Calculated properties

Q: What does r2SCAN+rVV10 give for Na2MnSbCl (P4/nmm, No. 129)?
A: The smallest splitting between the lowest and next conduction bands near the conduction band minimum is 0.00 eV, the closest approach in energy of the top valence band to the next lower band around the VBM is 0.00 eV, the splitting between the spin-up and spin-down conduction band minima is 0.00 eV and the energy separation between the VBM and the opposite-spin valence band edge is 0.00 eV.